r2SCAN with HSE06 band edges gives a Ge-on-Sn antisite (Ge_{Sn}) in Ag2SnGeS4 (Pmn21) a no-phonon line energy for hole trapping by the defect in charge state -2 of 1.45 eV, a lattice reorganization energy λ (h⁺ capture, initial q = -2) of 0.69 eV, a mean phonon energy ħω for hole capture at q = -2 of 16 meV, a lower-bound Huang-Rhys factor for capture of a hole by the defect with charge -2 of 43.9, a classical nonradiative hole-trapping barrier (defect charge -2 before capture) of 0.21 eV and a peak photon energy emitted if hole capture by the -2 charge state is radiative of 0.76 eV. HSE06 hybrid DFT gives PbFeF5 (C2/c) a calculated energy band gap of 3.92 eV. HSE06 hybrid DFT predicts that C5H3CuN5O2 (C2/c) has a maximum absolute local magnetic moment on Cu (atomic-sphere integration) of 0.74 μ_B. MACE-MPA-0 (machine-learned potential) gives Pt3Cu2Ge (Cmmm) an average volume per atom of 14.2 Å³ per atom. r2SCAN meta-GGA predicts that Y4Ti3GeO14 (R-3m) (remark: without LO-TO splitting) has a highest-frequency Γ mode without LO–TO splitting of 781 cm-1. r2SCAN meta-GGA gives Ba2AgGa3Al4 (P-4m2) a Bader volume averaged over Ba sites of 26.2 Å³, a Bader volume averaged over Ag sites of 26.9 Å³, a Bader volume averaged over Ga sites of 28.0 Å³ and a Bader volume averaged over Al sites of 16.2 Å³. r2SCAN shifted to the HSE06 gap gives Ra3Y2O5Cl2 (I4/mmm) a zero-frequency electronic refractive index of 1.89, an electronic dielectric constant of 3.57, a n at 589 nm of 1.92, a long-wavelength refractive-index anisotropy of 0.005, a birefringence at 589 nm of 0.005 and an Abbe no. of 41. r2SCAN meta-GGA gives La2Ir4ZnGa3 (P-4m2) an electric field gradient Vzz at La of -0.67 ×10²¹ V/m², an absolute value of the nuclear quadrupole coupling constant of lanthanum of 3.36 MHz, a highest NQR transition frequency for La of 0.669 MHz, an electric field gradient Vzz at Zn of 0.42 ×10²¹ V/m² and an EFG asymmetry parameter η at the Zn site of 0.00. HSE06 hybrid DFT gives Sr5Ca3Mn6Fe2O24 (Pm) a calculated energy gap for one spin direction of 1.56 eV. r2SCAN meta-GGA gives Pd6CuSn (P4/mmm) a real permittivity ε′ at 633 nm of -7.4 and an imaginary part of the dielectric function at 633 nm of 21. r2SCAN with HSE06 band edges gives La on Ca's site in rhombohedral Ca3SiO5 (R3m) (site 9b at 0.17 0.83 0.78, in the growth that favours it most) (remark: further charges may be stable; The perfect crystal gains by a distortion that a defect or a carrier set off in another calculation, so it is probably unstable at 0 K, and these numbers are for the undistorted form) a defect formation energy at mid-gap of -0.60 eV. DFT (PBEsol) gives PNbO4 (C2/c) a lowest zone-centre optic mode frequency (negative when imaginary) of -42.93 cm-1, an average high-frequency dielectric constant of 5.519, an onset of the high-absorption region (α ≥ 10/μm) of 2.341 eV, a reflectivity R(λ = 589 nm) of 24.23 %, a n at 589 nm of 2.925 and an extinction coefficient at 589 nm of 0.188. DFT (PBEsol) predicts that La2TiZnAs2O2 (P-4m2) has an average volume per atom of 18.6 Å³ per atom. r2SCAN with HSE06 band edges gives a Ni dopant on an In site (Ni_{In}) in ordered In0.125Al0.875N (Cm) a number of unpaired spins in charge state +2 of 1, a number of unpaired spins in charge state +1 of 2, a number of unpaired spins in charge state 0 of 3 and a number of unpaired spins in charge state -1 of 2. r2SCAN meta-GGA gives Sr2EuTeO6 (P21/c) a NN Te–O separation of 1.96 Å, a NN Eu–O separation of 2.38 Å and a NN Sr–O separation of 2.52 Å. r2SCAN meta-GGA gives Nb4AuC2Se (P-6m2) a calculated energy band gap of 0.00 eV.